Calculated properties

Crystal & Symmetry & Case & Theory & Remark & Result \\
\hline
ZrTi$_{2}$N$_{3}$ & #70 & - & r2SCAN & - & bulk modulus 272 GPa \\
La$_{4}$Cu$_{3}$MoO$_{12}$ & #11 & - & r2SCAN+U & - & electrons per atom (filled shells, La 5d) 1.1; band centre from the valence band top (filled shells, La 5d) -2.62 eV; electrons per atom (filled shells, La 4f) 0.2; band centre from the valence band top (filled shells, La 4f) -1.41 eV; electrons per atom (filled shells, Cu 3d) 9.2; band centre from the valence band top (filled shells, Cu 3d) -3.30 eV \\
Sr$_{2}$Ag$_{2}$TeSeF$_{2}$ & #99 & - & r2SCAN & - & static permittivity 14.2 \\
Ca$_{2}$MgPt$_{2}$Ga$_{3}$ & #8 & - & r2SCAN & - & permittivity at 633 nm (ε1) -5.9; permittivity at 633 nm (ε2) 11 \\
ZrTi$_{3}$As$_{4}$ & #156 & - & r2SCAN & - & states at the Fermi level per eV per atom of its element (Zr 4d) 0.56; states at the Fermi level per eV per atom of its element (Ti 3d) 0.89; states at the Fermi level per eV per atom of its element (As 4s) 0.003; states at the Fermi level per eV per atom of its element (As 4p) 0.038 \\
GeSiC$_{2}$ & #160 & 10 GPa & GFN1-xTB (tight binding) & - & volume 11.6 Å³ per atom \\
GaV$_{2}$O$_{6}$ & #102 & - & r2SCAN+U & - & gap slope with pressure -7.2 meV/GPa; calculated gap slope with log volume 1.63 eV; calculated least direct gap slope with log volume 2.12 eV; log moment slope with log volume 0.73; hydrostatic bulk modulus 228 GPa \\
Sn$_{3}$Ge$_{3}$N$_{8}$ & #166 & - & PET-MAD-S 1.6 (machine-learned potential) & - & lowest optical phonon at the zone centre (negative if imaginary) 135.0 cm⁻¹; mean lattice thermal conductivity at 300 K 28.95 W/(m K); lattice thermal conductivity across the c axis at 300 K 25.48 W/(m K); lattice thermal conductivity along the c axis at 300 K 35.90 W/(m K); mean lattice thermal conductivity at 300 K with a single isotope of each element 30.85 W/(m K) \\
TiNb$_{2}$C$_{3}$ & #12 & - & r2SCAN & - & share of the positive part of the expansion at 300 K that modes with a negative Grüneisen parameter cancel, by r2SCAN 0.00 %; mean linear thermal expansion at 300 K in the full quasi-harmonic approximation by r2SCAN 6.5 10⁻⁶/K \\
Ta$_{2}$Nb$_{2}$AsSb$_{3}$ & #25 & - & AM05 & - & calculated band gap 0.00 eV \\
CdZn$_{3}$Se$_{4}$ & #215 & vacant Se site (VSe), under the most favorable growth conditions for the defect & r2SCAN with HSE06 band edges & - & formation energy with Fermi level at valence band top (charge +2) -0.52 eV; formation energy with Fermi level at valence band top (charge +1) 1.03 eV; formation energy with Fermi level at valence band top (charge 0) 1.91 eV; formation energy with Fermi level at valence band top (charge -1) 4.27 eV; formation energy with Fermi level at valence band top (charge -2) 6.38 eV \\
C2INO & P-1 & at 2 GPa & HSE06+D3 & without LO-TO splitting & top optical phonon 2372 cm⁻¹ \\